Computed values

r2SCAN+rVV10 predicts that the (100) face of Zr2Co2Au (No. 127) (3.4 Å thick) has a work function of 3.94 eV.

r2SCAN gives Zr3Si2 (P4/mbm) an electrons per atom (filled shells, Zr 4d) of 3.2, a band centre from the Fermi level (filled shells, Zr 4d) of -1.72 eV, an electrons per atom (filled shells, Si 3p) of 3.0 and a band centre from the Fermi level (filled shells, Si 3p) of -2.92 eV.

r2SCAN predicts that MgRh5Zn6 (No. 71) has an interband ε2 (3 eV) of 9.5 and an interband ε2 (5 eV) of 8.8.

r2SCAN gives Ni5Ga2Al (No. 65) a reflectance (450 nm) of 47 %, a reflectance (550 nm) of 59 %, a reflectance (633 nm) of 64 % and a reflectance (650 nm) of 65 %.

r2SCAN+U predicts that MgFe2O4 (No. 74) has an effective density of valence states at 300 K of 2.8e+19 per cm³, a distance to the next valence band of its spin of 0.32 eV and a distance to the valence top of the other spin of 0.44 eV.

r2SCAN predicts that scheelite-type SrCrO4 has a rms displacement at 298 K (Sr, c) of 0.088 Å, a rms displacement at 298 K (Sr, perpendicular to c) of 0.103 Å, a rms displacement at 298 K (Cr, c) of 0.087 Å, a rms displacement at 298 K (Cr, perpendicular to c) of 0.085 Å, a rms displacement at 298 K (O, c) of 0.114 Å and a rms displacement at 298 K (O, perpendicular to c) of 0.116 Å.

r2SCAN gives BaAgIn2Ge (No. 107) a mean interband ε2 from 800 to 2500 nm of 21.

r2SCAN predicts that Ir2Si on a c-BN(110) substrate has an interface energy of 3.05 J/m².